First-principles data

r2SCAN+rVV10 run on monoclinic K₂Cd₃Cl₈ [C2/m, No. 12] finished: hull distance = 26 meV per atom, atomization energy per atom = 2.96 eV per atom, density = 3.14 g/cm^3
r2SCAN+rVV10 run on monoclinic Cs₆AlSb₃ [P2₁/m, No. 11] finished: hull distance = 0.0 meV per atom, atomization energy per atom = 2.32 eV per atom, density = 4.54 g/cm^3, E_form (SOC) = -0.639 eV per atom
r2SCAN run on orthorhombic La₄AcN₅ [Immm, No. 71] finished: hull distance = 18 meV per atom, atomization energy per atom = 5.78 eV per atom, density = 7.39 g/cm^3, E_form (SOC) = -1.466 eV per atom
r2SCAN+rVV10 run on orthorhombic C₃H₁₀CdCl₂O₂S [Pna2₁, No. 33] finished: hull distance = 116 meV per atom, atomization energy per atom = 3.67 eV per atom, density = 2.22 g/cm^3
r2SCAN+U run on CrVO4-type titanium(III) orthophosphate finished: hull distance = 0.0 meV per atom, density = 3.50 g/cm^3
r2SCAN+rVV10 run on monoclinic C₈H₁₅Cl₃HgN₂ [Cc, No. 9] finished: hull distance = 156 meV per atom, atomization energy per atom = 4.09 eV per atom, density = 2.34 g/cm^3, E_form (SOC) = -0.265 eV per atom
r2SCAN run on orthorhombic ZnTeO₄ [Pbcn, No. 60] finished: hull distance = 0.0 meV per atom, atomization energy per atom = 3.77 eV per atom, density = 6.34 g/cm^3, E_form (SOC) = -1.243 eV per atom
r2SCAN run on monoclinic Ba₂Zn₃F₁₀ [C2/m, No. 12] finished: hull distance = 0.0 meV per atom, atomization energy per atom = 4.41 eV per atom, density = 5.37 g/cm^3